## CuInI4 (P2/m)
DFT (LDA) results
conventional cell volume: 188.4 Å³
number of formula units Z: 1

## Sc2GeS (P6_3/mmc)
MACE-MPA-0 (machine-learned potential) results
conventional cell volume (Z = 2): 158.3 Å³